DFT results

| Crystal | Space group | Functional | Largest spin moment within a sphere [μB] | Best other order less best altermagnet [meV per magnetic atom] |
|---|---|---|---|---|
| CsNa2Fe3(P2O7)2Cl | C2/c | r²SCAN+U | 3.46 | -6.0 |